Compound & Space group & System & Method & Remark & Result \\
\hline
VCaP$_2$O$_7$ & P$\bar{1}$, No. 2 & - & r2SCAN+U & - & energy of formation -2.79 eV/atom \\
zinc-blende SiGe & F-43m & As on Si's site next to interstitial F, an ordered alloy & HSE06 & As_Si–F_i(+2) can rearrange into a lower defect & metastable transition level above valence band (+2/+1) 0.37 eV; metastable transition level below conduction band (+2/+1) 0.72 eV \\
CoRuIr2 & P4/mmm & - & r2SCAN & - & sizes of spin moments (with spin-orbit coupling, Co) 1.95 μB; sizes of spin moments (with spin-orbit coupling, Ru) 0.30 μB; sizes of spin moments (with spin-orbit coupling, Ir) 0.26 μB; net spin moment (with spin-orbit coupling) 2.08 μB per formula unit \\
Na2Au & I4/mcm & - & r2SCAN & - & bulk modulus 27 GPa \\
Ti2Ru3Al & P4/mmm & - & r2SCAN & - & volume 14.0 Å³/atom \\
Y5MgZn6 & Immm & - & r2SCAN & - & elastic constant (C44) 44.5 GPa; elastic constant (C55) 26.7 GPa; elastic constant (C66) 51.2 GPa \\
Nb$_3$B$_4$ & Immm, No. 71 & dilute Al solute & r2SCAN & it replaces Nb & heat of solution at saturation 0.95 eV; change of volume -2.8 Å³ per solute atom \\
Sr$_2$Ba$_3$Si$_2$N$_6$ & C2/c, No. 15 & - & r2SCAN+SOC & - & undoped conductivity over relaxation time (900 K) 0.00027 ×10¹⁸ per Ω m s \\
AlZn$_2$Cu$_3$ & Cmmm, No. 65 & - & r2SCAN & - & shear modulus 47.1 GPa; Young's modulus 127 GPa; Poisson ratio 0.34; density 7.67 g/cm³; hydrostatic bulk modulus 136 GPa; universal anisotropy index 9.4 \\
melt-quenched amorphous Nb-Si-O (cation ratio Nb:Si = 61:39) & - & - & r2SCAN+rVV10 & a learned potential made the glass & density 3.351 g/cm³; Young's modulus 49.778 GPa; mean coordination of the cations 4.831; mean bond length 1.833 Å; formation energy -2.853 eV/atom \\
ClBr & P2$_1$/c, No. 14 & - & HSE06+D3(BJ) & - & calculated smallest direct gap 2.683 eV \\
V$_2$NbC(010) & Cmcm, No. 63 & 4.4 Å thick layer & optB88-vdW & - & density of states within about 0.2 eV of the Fermi level 1.281 states/eV per atom \\